amorphous Co75B20Ta5; r²SCAN (remark: a learned potential made the glass; this method failed its lab check); lattice thermal conductivity κL at 300 K: 0.86 W/(m·K)
amorphous Fe70P17C7B6; r²SCAN (remark: a learned potential made the glass; this method failed its lab check); lattice thermal conductivity κL at 300 K: 0.78 W/(m·K)
Fe0.6Ta0.06B0.1P0.24 glass; r²SCAN (remark: a learned potential made the glass; this method failed its lab check); lattice thermal conductivity κL at 300 K: 0.67 W/(m·K)